Simulation summary

Compound	Space group	System	Theory	Remark	Result
LaRb$_{2}$Se$_{4}$Y	P2/m	-	r2SCAN+rVV10 shifted to the HSE06 gap	-	photon energy at which the direct absorption coefficient reaches 1 μm⁻¹ 3.24 eV; computed absorption onset relative to the band gap 0.41 eV; photon energy at which the direct absorption coefficient reaches 10 μm⁻¹ 3.47 eV; α$_{dir}$(589 nm) 0.00 per μm; ideal solar cell efficiency for a 0.5 μm thick absorber with direct absorption only 2.3 %
AgNb$_{4}$	I4/m	-	r2SCAN	-	formation energy from the elements 0.2 eV per atom
niobium gallium carbide (Nb$_{2}$GaC)	R$\bar{3}$m	-	r2SCAN	-	intraband plasma frequency 4.90 eV; rms band velocity at the Fermi level 5.44 ×10⁵ m/s; bulk resistivity × electron mean free path 12.2 ×10⁻¹⁶ Ω m²; smallest principal plasma frequency 4.83 eV; Drude plasma energy (maximum over directions) 4.93 eV; product of bulk resistivity and mean free path (ρ$_{0λ}$) along the optimal axis 12.0 ×10⁻¹⁶ Ω m²
Sb(0001)–rock salt-structured KCl(110) interface	-	-	r2SCAN+rVV10	this method failed a lab check: a work of adhesion's change between two substrates	work of separation W$_{sep}$ 0.19 J/m^2; interfacial work of adhesion (bounded above by 2γ of the metal) 0.19 J/m^2; angle of contact 112 degrees
Al$_{7}$Ba$_{2}$In	P$\bar{4}$m2	-	r2SCAN	-	formation energy from the elements -0.3 eV per atom
GaRu$_{4}$Zr$_{5}$	P4/mmm	-	r2SCAN	-	d$_{NN}$(Zr–Ru) 2.81 Å; d$_{NN}$(Zr–Ga) 2.91 Å
MnRuSb$_{6}$	C2/m	-	r2SCAN+rVV10	-	ρ × λ (worst axis) 396 ×10⁻¹⁶ Ω m²; current spin polarization -8 %
O$_{8}$V$_{2}$W	Cm	neutral v$_\text{O}$ center, site 2a at 0.0 0 0.62, O-rich	r2SCAN	-	formation energy before geometry optimization 3.63 eV
Br$_{6}$KLiZn$_{2}$	C2/c	-	r2SCAN+rVV10 shifted to the HSE06 gap	-	long-wavelength index of refraction 1.76; electronic contribution to the dielectric constant 3.08; refractive index at 589 nm 1.79; double refraction at long wavelengths 0.016; birefringence at 589 nm 0.018; Abbe number V$_{d}$ 31
Al$_{4}$FeIr$_{3}$	P4/mmm	-	r2SCAN	-	absorptive part of the interband relative permittivity at 3 eV 11; absorptive part of the interband relative permittivity at 5 eV 8.7
β-gallium oxide	-	O diffusion via vacancies, q=+2	HSE06	not checked against measurements	E$_{m}$ (third-shortest jump, 2.81 Å) 2.05 eV
La4InGa3	R-3m	-	PBEsol	-	average volume per atom 27 Å³/atom
Br$_{4}$PbTl$_{2}$	C2/m	-3.6% uniaxial strain along [100], other dimensions held	GLLB-SC	-	directional harmonic mean hole mass ⟨1/m$_{h}$*⟩⁻¹ 0.525 m_0
ScCo5P2	Immm	-	r2SCAN	-	d$_{NN}$(Co–P) 2.15 Å; d$_{NN}$(Sc–P) 2.75 Å
CaLa3Sb4	Pm-3m	-	r2SCAN+rVV10	-	bulk modulus B 52 GPa
MgO$_{5}$Te$_{2}$	Pbcn	Cl$_\text{O}$ center, site 8d at 0.19 0.21 0.18	HSE06	-	charge-state transition level (+/-) referenced to the VBM 2.14 eV; charge-state transition level (+/-) under the CBM 1.22 eV